Simulation summary

As measured, SiP (Cmc21) has a density of 2.4 g/cm³ (powder). With DFT (r2SCAN), we obtain for SiP [P-3m1] a crystallographic density Dx of 2.26 g/cm³, an energy relative to the most stable decomposition products of 8 meV per atom and a cohesive energy of the solid of 4.21 eV per atom.
With r²SCAN+rVV10, we obtain for LuOAt [P4/nmm] an enthalpy of formation of -2.81 eV per atom.
Calculations on IrBi4 [I41/a] with r²SCAN+rVV10 yield a volume-normalised absorption cross-section of a small spherical particle in water over 400–700 nm of 12 μm²/μm³ and a volume-normalised absorption cross-section of a small spherical particle in water over 700–1350 nm of 4.4 μm²/μm³.
Calculations on Ta4VW5 [P4/mmm] with hybrid DFT (HSE06) yield an average volume per atom of 16.3 Å³ per atom.
With r²SCAN+U, we obtain for K3Mn2Cl2F5 [I4/mmm] an energy above the convex hull of 0.0 meV per atom and a crystallographic density Dx of 3.02 g/cm³.
Calculations on the (110) surface of AgNbO(SeO3)2 [Cmcm] (O termination above a half layer of Ag, Se and 3 O, from the bulk band edges) with r²SCAN+rVV10 yield a surface electron affinity of 4.32 eV.
Calculations on C4H6CuN8 [P21/c] with r²SCAN+rVV10 yield a mean atomic spin moment of copper including its induced spin density of 1 μB.
With DFT (r2SCAN), we obtain for NaNbSe2 [P63/mmc] (at 600 K) a frequency at 50% cumulative lattice thermal conductivity of 88 cm-1 and a frequency at 90% cumulative lattice thermal conductivity of 161 cm-1.
Calculations on Ag3SnF7 [Cm] with DFT (r2SCAN) (remark: signs depend on the cell's orientation) yield a piezoelectric stress coefficient e31 of -0.31 C/m2, a piezoelectric stress coefficient e32 of -0.24 C/m2, a piezoelectric stress coefficient e33 of -0.09 C/m2 and a piezoelectric stress coefficient e35 of -0.16 C/m2.
Calculations on MoTe2 [C2/m] with r²SCAN+rVV10 yield an EFG Vzz (Mo) of -8.14 ×10²¹ V/m², an asymmetry parameter of the electric field gradient at Mo of 0.71, an absolute value of eQV_zz/h at the molybdenum nucleus of 4.33 MHz and a highest Mo NQR frequency of 1.20 MHz.
With hybrid DFT (HSE06), we obtain for magnesium on the gallium site paired with the arsenic vacancy in GaAs (remark: v_As can rearrange into a lower defect) a binding energy Eb (positive if bound) for Fermi energy at the valence band edge of 1.11 eV, a binding energy Eb (positive if bound) for Fermi energy at mid-gap of 0.91 eV, a binding energy Eb (positive if bound) for Fermi energy at the conduction band edge of 0.36 eV and a binding energy Eb (positive if bound) for neutral pair from neutral constituents of 1.86 eV.
With r²SCAN+rVV10, we obtain for hexagonal MgB2(10-11) on a cubic SrS(100) substrate a minimum interfacial distance of 2.03 Å and a dipole-induced potential shift at the interface of 1.46 eV.
Calculations on Nd2BiN [P4/nmm] with r²SCAN+rVV10 yield an ε″ (interband, 0.5 eV) of 11, an ε″ (interband, 0.75 eV) of 9.3, an ε″ (interband, 1 eV) of 9.7, an ε″ (interband, 1.25 eV) of 9.2, an ε″ (interband, 1.5 eV) of 8.6 and an ε″ (interband, 2 eV) of 9.0.
With r²SCAN+U+rVV10 shifted to the HSE06 gap, we obtain for FrBiMnCl6 [P312] a static refractive index n(0) of 1.77, an electronic dielectric constant of 3.15, an index of refraction at 589 nm of 1.82, a Δn (long-wavelength limit) of 0.027, a birefringence value (Δn) at λ = 589 nm of 0.033 and a Vd of 25.
In the lab, Na4Be2SnSi6O18·2H2O (C2/c) shows a refractive index of 1.586 (sorensenite, single crystal, at 589 nm, greatest principal value, Nakalaq sample). Calculations on Na4Be2SnSi6O18·2H2O [C2/c] with r²SCAN shifted to the HSE06 gap yield a static refractive index n(0) of 1.56, an electronic dielectric constant of 2.42, an index of refraction at 589 nm of 1.57, a Δn (long-wavelength limit) of 0.013, a birefringence value (Δn) at λ = 589 nm of 0.013 and a Vd of 75.
With r²SCAN with HSE06 band edges, we obtain for a cadmium interstitial in CdZnS2 [Pmc21] (remark: further charges may be stable) a zero-phonon line for hole capture in charge state +1 of 1.90 eV, a structural relaxation energy after a defect of charge +1 captures a hole of 0.65 eV, a peak photon energy emitted if hole capture by the +1 charge state is radiative of 1.25 eV and an emission bandwidth at room temperature for hole capture by a center of charge +1 of 0.45 eV.
Calculations on Cs3DyEr2Se6 [C2/m] with r²SCAN+rVV10 yield an electron effective mass along the b axis of 0.42 m0, an electron effective mass along the a axis of 0.42 m0 and an effective mass of electrons along the ab-plane normal of 0.55 m0.
Calculations on BaVN3 [Cmcm] with DFT (r2SCAN) yield an average DOS within approximately ±0.2 eV of the Fermi level of 0.148 states/eV per atom.
With r²SCAN+rVV10, we obtain for Cu2ScSb2O4Se2 [I4/mmm] an ε″ (interband, 0.5 eV) of 28, an ε″ (interband, 0.75 eV) of 8.0, an ε″ (interband, 1 eV) of 2.8, an ε″ (interband, 1.25 eV) of 0.66, an ε″ (interband, 1.5 eV) of 0.78 and an ε″ (interband, 2 eV) of 4.0.
With r²SCAN + spin-orbit coupling, we obtain for Ag8Te3Se [P1] (remark: The undoped crystal's own electrons and holes change the coefficient by 10 μV/K or more up to 10¹⁹ per cm³ at 600 K and up to 10²⁰ at 900 K, and the second set's often at heavier doping and lower temperature too. Those values, of which some even have their sign reversed, hang on the gap, and on giving electrons and holes the same relaxation time. r2SCAN usually makes a gap too narrow. HSE06 gives these bands a gap of 0.56 eV) an undoped σ/τ along the least conducting axis at room temperature of 0.0044 ×10¹⁸ per Ω m s, an undoped σ/τ along the least conducting axis at 600 K of 0.21 ×10¹⁸ per Ω m s and an undoped σ/τ along the least conducting axis at 900 K of 0.88 ×10¹⁸ per Ω m s.
With r²SCAN+rVV10, we obtain for C10H5F3N4S [P-1] an electron effective mass of 4.40 m0.
Calculations on the (011) surface of CaAlF5 [P21/c] (ending in F over 2 F and Al) with DFT (r2SCAN) yield a perpendicular relaxation of the outermost fluorine atoms away from the slab's central plane of -0.33 Å.
With DFT (r2SCAN), we obtain for BaIn6Sn2 [P4/mmm] a spectral width of the hyperbolic regime of 0.00 eV and a mean imaginary part of the interband dielectric function from 800 to 2500 nm of 74.
With DFT (r2SCAN), we obtain for Li3Ti3Ir3SnSi2 [Imm2] an enthalpy of formation of -0.85 eV per atom.